Computed values

Q: What does LDA (VWN) give for Li2PtAl [F-43m, #216]?
A: The density of states within about 0.2 eV of the Fermi level is 0.339 states/eV per atom and the mean Fermi velocity is 8.639 10⁵ m/s.

Task: estimate the r²SCAN result for Cu3Au-type Pt3In.
Answer: density of states within about 0.2 eV of the Fermi level 0.725 states/eV per atom and mean Fermi velocity 4.135 10⁵ m/s

Q: What does DFT-LDA give for LaAuGe [P6_3mc, #186] (+1.5% biaxial strain in (0001), no Poisson relaxation) (remark: doubtful)?
A: The density of states within about 0.2 eV of the Fermi level is 0.132 states/eV per atom.

Task: estimate the optB88-vdW result for D022-TiGa3.
Answer: density of states within about 0.2 eV of the Fermi level 0.378 states/eV per atom and mean Fermi velocity 5.420 10⁵ m/s

Task: estimate the vdW-DF-cx result for ZrPt3Si3Ge [Pm] (-2% biaxial strain in the (001) plane).
Answer: density of states within about 0.2 eV of the Fermi level 0.465 states/eV per atom

Task: estimate the GGA-PBEsol result for beryllium [P6_3/mmc, #194] (at p = 3 GPa).
Answer: density of states within about 0.2 eV of the Fermi level 0.058 states/eV per atom, shear modulus (Hill average) 165.2 GPa, Young's modulus (Hill average) 351.4 GPa, elastic constant C11 336.6 GPa, elastic constant C12 37.90 GPa and elastic constant C13 13.99 GPa
Measurements on Be (P63/mmc) at ambient pressure find a shear modulus of 145 GPa (polycrystal, high-purity block, ultrasonic) and a Young's modulus of 287 GPa (298 K, I-70 grade). Measurements on Be (hcp, P63/mmc) at ambient pressure find a C11 of 292.3 GPa (single crystal, 298 K) and a C13 of 14 GPa (single crystal, 298 K). Measurements on Be (hexagonal, P63/mmc) at ambient pressure find a C12 of 27.4 GPa (single crystal, 225 K).

Task: estimate the GGA-PBEsol result for NbTiMo2 [Fm-3m, #225].
Answer: density of states within about 0.2 eV of the Fermi level 1.073 states/eV per atom and mean Fermi velocity 5.159 10⁵ m/s

Task: estimate the GGA-PBEsol result for WNbC2 [P-6m2].
Answer: density of states within about 0.2 eV of the Fermi level 0.508 states/eV per atom, mean Fermi velocity 3.720 10⁵ m/s, Drude plasma energy (mean over directions) 4.529 eV, Drude plasma energy (in the basal plane) 5.166 eV, Drude plasma energy (along c) 2.856 eV and resistivity times mean free path, ρλ (mean over directions) 10.53 10⁻¹⁶ Ω m²

Q: What does GGA-PBEsol give for WNbSi4 [P4/mmm, #123]?
A: The density of states within about 0.2 eV of the Fermi level is 0.238 states/eV per atom, the shear modulus (Hill average) is 169.9 GPa, the Young's modulus (Hill average) is 400.4 GPa, the elastic constant C11 is 340.7 GPa, the elastic constant C12 is 147.4 GPa and the elastic constant C13 is 105.0 GPa.

Q: What does GGA-PBEsol give for ruthenium diselenide [P4_2/mnm, #136]?
A: The density of states within about 0.2 eV of the Fermi level is 0.455 states/eV per atom.

Q: What does LDA (VWN) give for a 2D form of vanadium ditelluride (2L, θ = 180°, Te aligned over a deeper Te atom)?
A: The density of states within about 0.2 eV of the Fermi level is 0.881 states/eV per atom and the largest spin moment on one atom is 0.000 μB.

Q: What does r²SCAN give for B20 PtAl [P2_13, #198] (remark: doubtful)?
A: The density of states within about 0.2 eV of the Fermi level is 0.174 states/eV per atom.